First-principles data

Task: estimate the r²SCAN+rVV10 result for MnTeS (P3m1).
Answer: plasma frequency 3.35 eV, √⟨v_F²⟩ 5.09 ×10⁵ m/s, ρ0 × λ 24.0 ×10⁻¹⁶ Ω m², ωp,min 2.87 eV, highest plasma frequency ωp in any direction 3.57 eV and ρλ along the most favorable axis 22.1 ×10⁻¹⁶ Ω m²

Q: What does SevenNet-0 (machine-learned potential) give for CaGaAsO (P63mc)?
A: The bulk modulus is 47 GPa.

Q: What does r2SCAN give for AgGa₄ intermetallic (Cmcm)?
A: The reflectance at a wavelength of 450 nm is 77 %, the reflectance at a wavelength of 550 nm is 74 %, the reflectance at a wavelength of 633 nm is 70 % and the reflectance at a wavelength of 650 nm is 70 %.

Q: What does r²SCAN+rVV10 give for the silver tantalum niobium sulfide AgTaNbS₄ (P3m1)?
A: The average net Bader charge per Ag atom is 0.42 e, the average net Bader charge per Ta atom is 1.78 e, the average net Bader charge per Nb atom is 1.61 e and the average net Bader charge per S atom is -0.95 e.

Task: estimate the r²SCAN+U+rVV10 result for the magnesium manganese chromium oxide MgMn₄Cr₂O₁₂ (C2).
Answer: Mg-site Vzz -0.95 ×10²¹ V/m², Mg-site field-gradient asymmetry parameter 0.01, absolute value of eQV_zz/h at the magnesium nucleus 4.59 MHz, maximum magnesium nuclear quadrupole resonance (NQR) frequency 1.38 MHz, Cr-site Vzz 3.25 ×10²¹ V/m² and Cr-site field-gradient asymmetry parameter 0.29

Q: What does r²SCAN with HSE06 band edges give for YCu₅/6H-SiC(0001̄) (remark: this method failed its lab check)?
A: The n-type barrier height is 1.92 eV and the p-type barrier height is 0.99 eV.

Q: What does r²SCAN+rVV10 with HSE06 band edges give for cubic MgO(100)/orthorhombic BaMgF₄(010)?
A: The valence band offset of MgO with respect to BaMgF₄ is 4.17 eV and the conduction band offset of MgO with respect to BaMgF₄ is 1.40 eV.

Task: estimate the r2SCAN result for LaAlTeO₆ (P3̄1c) (at 600 K).
Answer: upper cut-off frequency enclosing 50% of the integrated spectral thermal conductivity κ(ω) 70 cm-1 and upper cut-off frequency enclosing 90% of the integrated spectral thermal conductivity κ(ω) 244 cm-1

Q: What does HSE06 give for the aluminum titanium oxide Al₄TiO₈ (C2/m)?
A: The volume is 10.1 Å3/atom.

Task: estimate the r2SCAN result for MgMoCu₂ intermetallic (P4/mmm).
Answer: volume 14.1 Å3/atom

Q: What does r2SCAN give for Y₃Zn₂In₂ intermetallic (C2/m)?
A: The imaginary part of the interband dielectric function at 0.5 eV is 57, the imaginary part of the interband dielectric function at 0.75 eV is 54, the imaginary part of the interband dielectric function at 1 eV is 43, the imaginary part of the interband dielectric function at 1.25 eV is 25, the imaginary part of the interband dielectric function at 1.5 eV is 17 and the imaginary part of the interband dielectric function at 2 eV is 9.7.

Task: estimate the r2SCAN result for SrMg9Cu3 (C2/m).
Answer: stiffness coefficient c11 84.2 GPa, stiffness coefficient c12 22.0 GPa, stiffness coefficient c13 32.9 GPa, stiffness coefficient c22 72.1 GPa, stiffness coefficient c23 37.2 GPa and stiffness coefficient c33 75.8 GPa

Q: What does PBEsol give for the lithium thallium iodide Li₂TlI₃ (P4̄m2)?
A: The volume is 32.9 Å3/atom.

Task: estimate the HSE06+SOC result for In₀.₁₈₇₅Al₀.₁₈₇₅Ga₀.₆₂₅N/InGaN (In content 31.25%) grown on ZnO(0001).
Answer: conduction band offset of In₀.₃₁₂₅Ga₀.₆₈₇₅N with respect to In₀.₁₈₇₅Al₀.₁₈₇₅Ga₀.₆₂₅N -0.535 eV, theoretical bandgap of In₀.₁₈₇₅Al₀.₁₈₇₅Ga₀.₆₂₅N 2.85 eV and theoretical bandgap of In₀.₃₁₂₅Ga₀.₆₈₇₅N 1.98 eV

Q: What does r²SCAN+rVV10 with HSE06 band edges give for a silver vacancy (V_Ag) in AgCuCdGeSe₄ (I4̄)?
A: The (0/-1) charge transition level above the VBM is 0.05 eV and the (0/-1) charge transition level below the CBM is 0.76 eV.

Q: What does r2SCAN give for Cs2NaIrF6 (R-3m)?
A: The formation energy relative to the convex hull is 0.0 meV/atom, the E_coh is 4.02 eV/atom, the volumetric mass density is 5.66 g/cm3 and the formation energy E_f calculated with spin–orbit coupling (SOC) is -2.552 eV/atom.

Q: What does r2SCAN give for MgNb2Rh3Sb3 (Cc)?
A: The volume is 19.7 Å3/atom.

Q: What does HSE06+SOC give for Ba₂Ca₂BiSbO (I4mm)?
A: The Seebeck coefficient α at 600 K without doping is -4 uV/K and the Seebeck coefficient α at 900 K without doping is -7 uV/K.

Q: What does r²SCAN+DMFT at 600 K with a fixed double counting give for HfNi₅ intermetallic (F4̄3m) (double counting: fixed, bands: r2scan, kelvin: 600)?
A: The percentage of magnetic-ion-derived states at the poorer edge of the DMFT gap Eg, reported as 0 if Eg is zero or set by a wide band is 0.00 %.

Q: What does r2SCAN give for ZrRhIr₂ intermetallic (P4/mmm)?
A: The stiffness coefficient c11 is 419 GPa, the stiffness coefficient c12 is 182 GPa, the stiffness coefficient c13 is 206 GPa, the stiffness coefficient c33 is 400 GPa, the stiffness coefficient c44 is 193 GPa and the stiffness coefficient c66 is 189 GPa.

Q: What does r2SCAN give for Sc₆Pt₅Sn intermetallic (P2/m)?
A: The Sn-site Vzz is -4.03 ×10²¹ V/m² and the Sn-site field-gradient asymmetry parameter is 0.79.

Task: estimate the r2SCAN result for Sr₄ZnGa₂ intermetallic (I4/mmm).
Answer: stiffness coefficient c11 50.4 GPa, stiffness coefficient c12 18.0 GPa, stiffness coefficient c13 12.7 GPa, stiffness coefficient c33 48.8 GPa, stiffness coefficient c44 19.2 GPa and stiffness coefficient c66 17.6 GPa

Q: What does PBEsol give for the sodium aluminum hydride NaAlH₄ (Cmcm) (on the lattice of NaGaH4)?
A: The lowest zone-center optical phonon frequency (negative if imaginary) is 39.12 cm-1, the mean electronic dielectric constant ε∞ is 3.026 and the orientationally averaged refractive index in the long-wavelength limit is 1.740.

Q: What does r2SCAN give for the zinc vanadium oxide Zn₄V₂O₉ (P2₁)?
A: The maximum longitudinal piezoelectric stress coefficient is 0.57 C m⁻², the max. longitudinal piezo coefficient d is 6.9 pC/N, the largest shear component of the piezoelectric strain tensor is 12.8 pC/N, the magnitude of the hydrostatic piezoelectric coefficient dh is 3.2 pC/N, the highest longitudinal piezoelectric coefficient g is 53.7 mV m/N and the maximum k_t² is 1.7 %.

Task: estimate the r2SCAN result for La4CrOSe6 (Pmn21).
Answer: formation energy relative to the convex hull 25 meV/atom, E_coh 5.38 eV/atom and volumetric mass density 6.18 g/cm3

Q: What does r²SCAN shifted to the HSE06 gap give for the barium lutetium oxide Ba₂Lu₂O₅ (Ima2)?
A: The a-axis refractive index at 589 nm is 1.94, the nb(589 nm) is 1.94 and the n (E ∥ c, λ = 589 nm) is 1.93.

Task: estimate the r²SCAN+U shifted to the HSE06 gap result for Li₂V(CO₃)₂ (P2₁/c).
Answer: long-wavelength refractive index 1.67, ε_inf 2.80, refractive index n (λ = 589 nm) 1.70, long-wavelength refractive-index anisotropy 0.154, birefringence Δn at 589 nm 0.165 and Abbe number Vd 36

Q: What does PBE0 give for double perovskite MgLa₂GeO₆ (at 10 GPa)?
A: The lowest zone-center optical phonon frequency (negative if imaginary) is 41.84 cm-1.

Q: What does r2SCAN give for ordered Hf₀.₇₅Ti₀.₂₅Pd₃ (P4/mmm)?
A: The Fermi-level density of states is 0.15 per eV per atom.

Task: estimate the r2SCAN result for TeO₃ (Pnna).
Answer: electron effective mass 0.45 m_0

Task: estimate the HISS result for Y3CuZn2 (P4/mmm).
Answer: lowest zone-center optical phonon frequency (negative if imaginary) 77.70 cm-1

Task: estimate the r2SCAN result for HfCoRhPt intermetallic (Pmmm).
Answer: C_abs/V of a small sphere in water (400–700 nm) 8.0 μm²/μm³ and C_abs/V of a small sphere in water (700–1350 nm) 4.2 μm²/μm³